At the r2SCAN level, triclinic Ag<sub>3</sub>Pb<sub>2</sub>Mg<sub>2</sub>F<sub>11</sub> (P-1) shows a crystallographic density D<sub>x</sub> of 6.84 g/cm^3 and a cohesive energy (E<sub>coh</sub>) of 4.03 eV atom⁻¹.

According to r2SCAN, orthorhombic Sr<sub>5</sub>PtCdTl (Fmmm) has a crystallographic density D<sub>x</sub> of 5.51 g/cm^3 and a cohesive energy (E<sub>coh</sub>) of 2.72 eV atom⁻¹.

At the optB86b-vdW level, monoclinic TeSe<sub>2</sub> (C2/m) shows a net magnetization of 0.00 μB per atom.

At the r2SCAN level, cubic CdZn (Fd-3m) shows a crystallographic density D<sub>x</sub> of 7.950 g/cm^3, an average nearest-neighbour interatomic distance of 2.889 angstrom, a lattice parameter a of 6.673 angstrom and a ⟨d<sub>NN</sub>⟩ (Cd site, 8-fold coordination) of 2.889 angstrom.